Simulation summary

crystal  symmetry  system  functional  remark  result
TmCaKBr6  No. 163  -  r2SCAN+rVV10  -  asymmetry parameter η of the Br EFG tensor 0.80; Br quadrupolar coupling magnitude 61.5 MHz; highest NQR transition frequency for Br 33.9 MHz
Sn2Ni3CuS8  No. 44  -  r2SCAN meta-GGA  -  Weiss constant θ -198 K; spin-wave bandwidth 217 meV
C4H8Cl3MnN  No. 36  -  r2SCAN+SOC  -  magnetocrystalline anisotropy K 0.0062 MJ/m³; MAE 0.0076 meV per magnetic atom
Ta2HfN  No. 129  -  Eliashberg theory (on r2SCAN's linear response, with PBEsol's spin-orbit correction)  -  electronic heat capacity coefficient calculated with r2SCAN, after any correction for spin-orbit interaction 8.58 mJ/(mol K²); superconducting transition temperature from anisotropic Eliashberg theory in r2SCAN, including any correction for spin-orbit coupling 2.7 K; electron-phonon coupling constant 0.60; isotropic Eliashberg T_c 2.3 K; relative spread of the superconducting gap over the Fermi surface (r2SCAN, with any SOC correction) 63 %; intrinsic London penetration depth from r²SCAN, with any correction for spin-orbit coupling 56 nm
Hf2TiNi2Pd2As4  Pm  -  r2SCAN meta-GGA  -  Fermi-level DOS including spin-orbit effects 0.10 per eV per atom
GaCo7  No. 139  -  HSE06 hybrid DFT  -  calculated energy band gap 0.0 eV
Mg3SbP  No. 32  -  HSE06+D3  -  volume per atom 24 Å^3/atom
Sr2CaPd8Pt  R-3m  -  r2SCAN meta-GGA  -  volume-specific absorption cross-section σ_abs/V of a small sphere in H₂O (400–700 nm) 20 μm²/μm³; volume-specific absorption cross-section σ_abs/V of a small sphere in H₂O (700–1350 nm) 5.0 μm²/μm³
Sn4TeS3  Pm  neutral Sn vacancy  r2SCAN+rVV10  -  vacancy-induced change in total magnetic moment 0.00 Bohr magnetons
In2CdGeN4  No. 121  -  r2SCAN meta-GGA  -  conduction-band density-of-states effective mass 0.071 m0; effective density of states in the conduction band at 300 K 4.7e+17 cm⁻³; energy separation to the next conduction band 2.93 eV; hole effective mass 0.94 m0; density-of-states mass m_d* for holes 1.5 m0; effective density of states in the valence band at 300 K 4.6e+19 cm⁻³
Li2BeSi  F-43m  -  r2SCAN meta-GGA  -  theoretical density 1.809 g/cm3; average nearest-neighbor distance 2.477 Å; lattice parameter a 5.720 Å; average Be-site bond length (8 nearest neighbors) 2.477 Å
ordered Cu2Cd0.5Zn0.5O4  No. 82  -  r2SCAN meta-GGA  -  formation enthalpy -0.9 eV per atom
Ga2SbS4  No. 126  -  r2SCAN meta-GGA  -  electric field gradient V_zz at Sb -39.9 ×10²¹ V/m²; asymmetry parameter η of the Sb EFG tensor 0.00; Sb quadrupolar coupling magnitude 523 MHz; highest NQR transition frequency for Sb 157 MHz; electric field gradient V_zz at S -6.39 ×10²¹ V/m²; asymmetry parameter η of the S EFG tensor 0.31
CrWVTi  No. 216  -  r2SCAN meta-GGA  -  plasma frequency ω_p 4.35 eV; rms electron group velocity at E_F 3.44 ×10⁵ m/s; ρ_0λ product 9.71 ×10⁻¹⁶ Ω m²
CuEuLaO4  No. 107  -  r2SCAN+U  -  theoretical density 7.27 g/cm3
Ga2MnWO8  Cmmm  neutral H interstitial, 24-atom cell, from the pure elements  r2SCAN+rVV10  doubtful: it includes the strain energy of another functional's geometry  defect formation energy -0.8 eV